## BaSrCa2As2O (I4mm)
MS2 results
hole mass (harmonic mean over directions): 0.315 m_e

## rhombohedral ScCuOS (R3̄m)
r2SCAN+rVV10 results
hole mass (harmonic mean over directions): 0.846 m_e

## R-diniobium pentoxide (C2/m), (100) in-plane biaxial strain of -1.5%
r²SCAN results
hole mass (harmonic mean over directions): 1.904 m_e

## MgNa2SnSSe3 (Cm)
PBEsol results
remark: doubtful
hole mass (harmonic mean over directions): 1.081 m_e

## rhombohedral C₃H₁₂GaN (R3m)
HSE06+D3 results
remark: doubtful
hole mass (harmonic mean over directions): 2.349 m_e

## rhombohedral rubidium dibromoiodate (RbIBr₂) (R3̄m), +2.4% [0001] uniaxial strain, lateral dimensions fixed
GLLB-SC results
remark: doubtful
hole mass (harmonic mean over directions): 2.693 m_e

## rhombohedral lanthanum aluminium oxide, [11̄00], [112̄0] shear strain component = +2.4%
PBEsol results
remark: doubtful
hole mass (harmonic mean over directions): 1.467 m_e

## CaMgK2I6 (Pm)
rVV10 results
hole mass (harmonic mean over directions): 1.073 m_e
shear modulus (Hill average): 5.75 GPa
Young's modulus (Hill average): 15.55 GPa
Poisson's ratio (Hill average): 0.352
longitudinal speed of sound in a polycrystal: 2.567 km/s

## orthorhombic AgZn₂AlSe₂S₂ (Fmm2)
LDA results
remark: doubtful
hole mass (harmonic mean over directions): 0.790 m_e

## monoclinic Mg₂CdZnO₄ (Cm)
PBEsol+U results
remark: doubtful
hole mass (harmonic mean over directions): 1.291 m_e

## demicheleite-(I) (bismuth thioiodide)
r2SCAN+D4 results
hole mass (harmonic mean over directions): 1.070 m_e

## tetragonal Cd₈SeTe₇ (P4̄m2)
r²SCAN results
hole mass (harmonic mean over directions): 0.210 m_e